DFT results

At the CHGNet 0.3.0 (machine-learned potential) level, Ti6SeO5 (space group P-62m) shows a unit cell volume of 132.7 Å³ and a number of formula units Z of 1.
At the r²SCAN level, cubic scandium dodecaboride shows a volume of the conventional unit cell of 405.1 Å³ and a number of formula units Z of 4.
According to r²SCAN+rVV10, Br5 F1 Tl6 (space group C2/m, monoclinic) has a volume of the conventional unit cell of 770.2 Å³ and a number of formula units Z of 2.
According to r²SCAN, Hf3 Ir12 Sc1 (space group P4/mmm, tetragonal) has a unit cell volume of 244.0 Å³, a number of formula units Z of 1 and a volume per atom of 15.25 Å³.